## Ru4PtAl5 (#123)
PBEsol+DMFT results
largest lasting moment of a d shell in the paramagnet: 0.131 μB
largest instantaneous moment of a d shell: 1.397 μB
mass enhancement of the quasiparticles: 1.167

## Pd5Cu2Ag5 (#12)
DFT (r2SCAN) results
field gradient Vzz (Cu): 0.96 ×10²¹ V/m²
field gradient's asymmetry (Cu): 0.54
quadrupole coupling size (Cu): 5.09 MHz
highest NQR line (Cu): 2.67 MHz

## 2H-WSe2 (P63/mmc), Ni substituting for W, 1 in 18
r2SCAN+D3(BJ) results
lattice constant a: 3.306 Å
lattice constant c: 13.02 Å
mean distance from the doped site to its 6 nearest neighbours: 2.510 Å
change in volume per atom: 0.158 %

## ZrTaAg (#129)
PET-OMAD-S (machine-learned potential) results
shear modulus (Hill average): 45.83 GPa
Young's modulus (Hill average): 122.8 GPa
elastic constant C11: 163.5 GPa
elastic constant C12: 115.0 GPa
elastic constant C13: 105.0 GPa
elastic constant C33: 175.5 GPa

## scheelite-type CaMoO4 (I41/a), +1% uniaxial strain along [001]
DFT (PBEsol) results
static dielectric constant: 11.9
experiment: unstrained CaMoO4 (I41/a): static permittivity = 10.79

## Sn2TeSe2 (#71)
r2SCAN+rVV10 results
interband ε2 (3 eV): 15
interband ε2 (5 eV): 7.6

## F (P63/m), at 2 GPa
HSE06+D3 results
lowest optical phonon at the zone centre (negative if imaginary): -57.95 cm⁻¹

## Sr3Lu4O9 (#146)
r2SCAN+D3(BJ) results
hole mass (harmonic mean over directions): 1.308 m_e
highest zone-centre vibration of the computed cell: 682.1 cm⁻¹

## Na3ZnH5 (#140)
DFT (r2SCAN) results
nearest neighbours (Zn–H): 1.62 Å
nearest neighbours (Na–H): 2.29 Å

## AgV(SO4)2 (#148)
r2SCAN+U results
mean Bader basin volume (Ag): 19.7 Å³
mean Bader basin volume (V): 7.9 Å³
mean Bader basin volume (S): 3.4 Å³
mean Bader basin volume (O): 13.4 Å³

## MnRhAs2(001) surface (#26), As-terminated, with As beneath
DFT (r2SCAN) results
work function: 5.23 eV

## TiRh4Zn2Ge (#123)
DFT (r2SCAN) results
mean Bader charge (Ti): 1.55 e
mean Bader charge (Rh): -0.70 e
mean Bader charge (Zn): 0.41 e
mean Bader charge (Ge): 0.42 e

## B20 RuGe (P213)
DFT (r2SCAN) results
volume: 14.3 Å³/atom

## MgHf2Rh4Sn (R-3m)
DFT (r2SCAN) results
colour CIELAB (L*): 70
colour CIELAB (a*): 7
colour CIELAB (b*): -1
colour CIELAB (C*): 7

## Mg2Ru5GeB2 (#127)
DFT (r2SCAN) results
field gradient Vzz (Mg): -0.52 ×10²¹ V/m²
field gradient's asymmetry (Mg): 0.99
quadrupole coupling size (Mg): 2.49 MHz
highest NQR line (Mg): 0.660 MHz
field gradient Vzz (Ge): 7.13 ×10²¹ V/m²
field gradient's asymmetry (Ge): 0.00

## V2W3Mo2 (#12)
DFT (r2SCAN) results
field gradient Vzz (V): -0.20 ×10²¹ V/m²
field gradient's asymmetry (V): 0.56
quadrupole coupling size (V): 0.250 MHz
highest NQR line (V): 0.052 MHz
field gradient Vzz (Mo): 1.72 ×10²¹ V/m²
field gradient's asymmetry (Mo): 0.98

## titanite-type MnSi2O5
hybrid DFT (HSE06) results
sizes of the largest moments within atomic spheres (Mn): 4.20 μB

## Pb2TeSe4S2 (C2)
DFT (r2SCAN) results
density of states within about 0.2 eV of the Fermi level: 0.435 states/eV per atom

## ordered Sr0.25Ca0.75S (#123), uniaxial [110] strain of -0.75%
PET-OMat-S (machine-learned potential) results
remark: without LO-TO splitting
highest zone-center phonon: 278 cm-1

## BaTeI (#71)
DFT (r2SCAN) results
hole mass (harmonic mean over directions): 1.324 m_e

## Fe(110) on an olivine-type Mg2SiO4(100) substrate
r2SCAN+rVV10 with HSE06 band edges results
electron barrier: 3.01 eV

## Ir9O (#59)
DFT (r2SCAN) results
density: 20.15 g/cm³
energy above competing phases: 150 meV/atom
cohesive energy: 6.69 eV/atom
states at Fermi level: 0.92 per eV per atom

## TbTe(100) (Fm-3m)/Nb3Si2(100) (P4/mbm) junction, coincidence cell 2
r2SCAN+rVV10 results
work of separation: 1.71 J/m²
shortest distance across: 2.73 Å
contact potential: 0.0139 eV

## Li2SiTe3(010) surface (#9)
DFT (r2SCAN) results
surface energy: 0.33 J/m2